Calculated properties

Task: estimate the HSE06 result for a (001)-oriented perovskite yttrium scandate surface (terminated by 2 O over O, from the bulk band edges).
Answer: E_vac − E_VBM 6.75 eV

Task: estimate the r²SCAN result for a (11-20)-oriented La2ZnVO6 surface (space group #148) (11.1 Å film).
Answer: E_vac − E_VBM 4.37 eV

Task: estimate the HSE06 result for a (10-11)-oriented skutterudite Co2Ge3S3 surface (terminated by Ge2S2 over GeS2, from the bulk band edges).
Answer: E_vac − E_VBM 5.09 eV

Task: estimate the HSE06 result for a (001)-oriented Sr2NbO3N surface (space group #63) (terminated by half a plane of ON over Sr2NbO2, from the bulk band edges).
Answer: E_vac − E_VBM 5.34 eV

Task: estimate the HSE06 result for a (001)-oriented ScMoO4F surface (space group #12) (14.8 Å film).
Answer: E_vac − E_VBM 10.13 eV

Task: estimate the HSE06 result for the (100) surface of Ca3AsN (space group Pm-3m) (ending in half a plane of Ca2N over CaAs, from the bulk band edges).
Answer: E_vac − E_VBM 2.44 eV

Task: estimate the HSE06 result for the (10-2) surface of Rb2Ni(SeO4)2·6H2O (space group P21/c) (ending in half a plane of H over half a plane of H and H, from the bulk band edges).
Answer: E_vac − E_VBM 7.26 eV

Task: estimate the r2SCAN+rVV10 result for the (112) surface of MgCdSe2 (space group P-4m2) (ending in MgCdSe2 over MgCdSe2, from the bulk band edges).
Answer: E_vac − E_VBM 6.27 eV

Task: estimate the mBEEF result for the (110) surface of In2Te (space group C2/m) (8.2 Å film).
Answer: E_vac − E_VBM 4.67 eV

Q: What does r2SCAN+rVV10 give for a (11-1)-oriented C2H4O6P2Sn2 surface (space group #14) (terminated by Sn (out of SnC) over O, O, half a plane of O, P, HO, Sn, H, H2PO2, C (out of SnC) and C, from the bulk band edges)?
A: The E_vac − E_VBM is 6.47 eV.

Task: estimate the r²SCAN result for a (010)-oriented surface of strontium tellurate (SrTeO4) (space group #60).
Answer: E_vac − E_VBM 5.69 eV

Q: What does HSE06@PBE give for a (110)-oriented LaSO surface (space group #64) (10.7 Å film)?
A: The E_vac − E_VBM is 4.23 eV.

Task: estimate the r2SCAN+rVV10 result for the (01-12) surface of C12H24INaO6 (space group R-3) (ending in 2 H (out of H3C) over H (out of H2C2O), C, C (out of HC), H and NaO2I, from the bulk band edges).
Answer: E_vac − E_VBM 4.91 eV

Task: estimate the r2SCAN+U result for the (110) surface of CaMoSiO5 (space group C2/c) (ending in O over CaSiO, from the bulk band edges).
Answer: E_vac − E_VBM 6.24 eV

Q: What does r²SCAN give for the (011) surface of La4Ga2O9 (space group P21/c) (ending in O over O and 2 Ga, from the bulk band edges)?
A: The E_vac − E_VBM is 5.73 eV.

Task: estimate the r²SCAN result for a (110)-oriented Y4C3 surface (space group #220) (terminated by half a plane of C over C and Y, from the bulk band edges).
Answer: E_vac − E_VBM 3.44 eV

Q: What does r²SCAN give for the (100) surface of Ba2SmNbO6 (space group Fm-3m) (ending in SmNbO4 over O, from the bulk band edges) (remark: 4f levels left out)?
A: The E_vac − E_VBM is 5.25 eV.

Q: What does r²SCAN give for a (010)-oriented Y2ScN3 surface (space group #71) (7.1 Å film)?
A: The E_vac − E_VBM is 3.33 eV.

Task: estimate the HSE06 result for a (11-1)-oriented Mg3PdO2(BO3)2 surface (space group #12) (terminated by O over 2 O, from the bulk band edges).
Answer: E_vac − E_VBM 7.59 eV

Task: estimate the r²SCAN result for the (113) surface of GaSn2Br5 (space group Cmcm).
Answer: E_vac − E_VBM 6.00 eV

Q: What does r²SCAN give for a (100)-oriented alpha-tin tungstate surface (terminated by 2 O over 2 O and W, from the bulk band edges)?
A: The E_vac − E_VBM is 5.93 eV.

Q: What does r²SCAN give for a (10-1)-oriented CuAuSeS3 surface (space group #11) (terminated by Se over 2 S, from the bulk band edges)?
A: The E_vac − E_VBM is 5.58 eV.

Q: What does HSE06 give for a (10-2)-oriented RbBa2(N3)5 surface (space group #13) (terminated by N over RbN, from the bulk band edges)?
A: The E_vac − E_VBM is 6.33 eV.

Task: estimate the r²SCAN result for a (11-20)-oriented GaAlAsSb surface (space group #160) (10.4 Å film).
Answer: E_vac − E_VBM 5.08 eV